crystal  symmetry  functional  result
antifluorite Li2Te  Fm-3m  PBEsol  unit cell volume (12 atoms) 267.6 Å³; volume per atom 22.30 Å³
Ta2NbIr  Fm-3m  PBEsol  conventional cell volume 262.2 Å³; number of formula units Z 4
SrSnCl6  Fm-3m  r2SCAN  volume of the conventional unit cell (Z = 4) 1205 Å³
KBiSe2  C2/c  r2SCAN  volume of the conventional unit cell 539.7 Å³; number of formula units Z 4
AgAl2O4  P2_1/m  r2SCAN  cell volume (28 atoms) 301.3 Å³
TlSr2NbO6  P21/c  r2SCAN  cell volume (20 atoms) 280.2 Å³
MnSb2Se4  C2/m  r2SCAN+rVV10  unit-cell volume 731.6 Å³; number of atoms in the cell 28
BeHg4S3Te2  R3m  PBEsol  unit-cell volume (hexagonal axes) 795.9 Å³; number of formula units Z 3
Lu2Bi2Hf3S12  C2/m  r2SCAN+rVV10  conventional cell volume 927.6 Å³; number of formula units Z 2
Hg2Ir2O7  Fd-3m  r2SCAN  volume of the conventional unit cell 1064 Å³; number of atoms in the cell 88; volume per atom 12.09 Å³
Ru2PtNiSi4  Pm  MACE-MPA-0 (machine-learned potential)  conventional cell volume 110.4 Å³; number of formula units Z 1
Ir3Si  I4/mcm  PET-OMAD-S (machine-learned potential)  volume of the unit cell (16 atoms) 217.3 Å³
AgMn2Te4  Fd-3m  PBE  unit cell volume 1546 Å³; number of atoms in the cell 56; volume per atom 27.61 Å³
LuY(BO3)2  R-3  r2SCAN  volume of the unit cell (hexagonal axes) 347.1 Å³; number of atoms in the cell 30; volume per atom 11.57 Å³
Tl2S3  C2/c  r2SCAN  unit cell volume 521.8 Å³; number of formula units Z 4
ordered Ga0.6Al0.4P  Imm2  PET-MAD-S 1.6+D3(BJ) (machine-learned potential)  unit cell volume (20 atoms) 401.3 Å³; volume per atom 20.07 Å³
Gd2Cu2O2SeS  P4mm  r2SCAN  unit cell volume (8 atoms) 128.7 Å³
gamma-InSe  R3m  PET-MAD-S 1.6+D3(BJ) (machine-learned potential)  cell volume (hexagonal axes) 350.8 Å³; number of formula units Z 6; volume per atom 29.23 Å³
Be7B2Se10  C2  r2SCAN  unit cell volume (38 atoms) 654.0 Å³
In6P5As  Pmm2  GFN1-xTB (tight binding)  volume of the unit cell (Z = 1) 322.0 Å³; volume per atom 26.83 Å³
ScPtNiSi2  I4mm  MACE-MPA-0 (machine-learned potential)  cell volume V 152.3 Å³; number of formula units Z 2
AlB3N2P2  P-6m2  LDA  cell volume 102.1 Å³; number of atoms in the cell 8
InGaAl4P2As4  Cm  PET-OMat-S (machine-learned potential)  unit-cell volume 563.9 Å³; number of atoms in the cell 24
Li2TaNbO6  Fm-3m  LAK  unit cell volume 494.9 Å³; number of formula units Z 4
Zr2Co2Cu  P4/mbm  PBEsol  unit cell volume (Z = 2) 149.6 Å³
VRh2Cu  Ama2  HSE06  volume of the unit cell (Z = 4) 205.9 Å³
LiAgN2O4  Cm  SevenNet-l3i5+D3(BJ) (machine-learned potential)  unit cell volume 182.8 Å³; number of atoms in the cell 16
NaAuSb  P6_3mc  r2SCAN  volume of the conventional unit cell 137.1 Å³; number of atoms in the cell 6
Heusler Ru2TiSn  Fm-3m  r2SCAN+rVV10  unit cell volume 242.2 Å³; number of formula units Z 4
Ru2IrNi  P-6m2  vdW-DF2  cell volume 58.03 Å³; number of formula units Z 1
BaO  P6_222  r2SCAN  cell volume 136.1 Å³; number of atoms in the cell 6
Nd2VCrO6  P4/mmm  PET-OMat-S (machine-learned potential)  unit-cell volume (Z = 1) 120.0 Å³